Simulation summary

FeBr2·4H2O (P21/c) / r2SCAN+U+rVV10 / electron density-of-states effective mass: 11 m0 / effective density of states for electrons at T = 300 K: 9.1e+20 cm^-3 / CB1–CB2 separation within the CBM spin channel: 0.00 eV / opposite-spin CB edge relative to the overall CB minimum: 0.00 eV / effective mass of holes: 8.7 m0 / mdh*: 6.8 m0